Simulation summary

Tl2HfO3 [P21/m], interstitial Ni by the study of a defect in HSE06 (in r2SCAN+rVV10's lattice) -> HSE06 donor charge transition level below the conduction band minimum 0.14 eV, ionisation energy of the defect's deepest level with respect to the nearer band edge (HSE06) 0.92 eV
GaZn₄Li₇N₆ [C222], vacant N site (VN) by a hydrogen-like model (on r2SCAN's band mass) (remark: a hydrogen-like estimate) -> HSE06 donor charge transition level below the conduction band minimum 0.02 eV